Simulation summary

Q: What does r²SCAN give for Sc3VC4 [Immm]?
A: The density of states at the Fermi energy is 0.33 per eV per atom.